Compound; Space group; Case; Theory; Remark; Result
S1 Se6; C2, #5; H_i; the study of a defect in HSE06 (with r²SCAN+rVV10's lattice and size correction); -; "donor level below the CBM (HSE06) 1.11 eV; acceptor transition level of the defect above the valence band maximum (HSE06) 0.80 eV; depth of the deepest CTL from the closest band edge (HSE06 hybrid functional) 0.80 eV; HSE06 formation energy of H_i⁺ at the VBM (H2 gas reference) 0.91 eV"
Ge1 Te5 Zn4; I-4, #82; H_i; the study of a defect in HSE06 (with r²SCAN+rVV10's lattice and size correction); -; "donor level below the CBM (HSE06) 1.60 eV; acceptor transition level of the defect above the valence band maximum (HSE06) 0.49 eV; depth of the deepest CTL from the closest band edge (HSE06 hybrid functional) 0.49 eV; HSE06 formation energy of H_i⁺ at the VBM (H2 gas reference) 1.28 eV"
Al1 Sb1 Te1 Zn1; R3m, #160; Nb_Al; the study of a defect in HSE06 (with r²SCAN+rVV10's lattice and size correction); -; "donor level below the CBM (HSE06) 1.73 eV; acceptor transition level of the defect above the valence band maximum (HSE06) 1.79 eV; depth of the deepest CTL from the closest band edge (HSE06 hybrid functional) 0.32 eV"
Cs1 Pr1 Se2; R-3m, #166; Cu_i; a hydrogen-like model (on r²SCAN+rVV10's band mass); "a hydrogen-like estimate; 4f levels left out"; "donor level below the CBM (HSE06) 0.04 eV; depth of the deepest CTL from the closest band edge (HSE06 hybrid functional) 0.04 eV"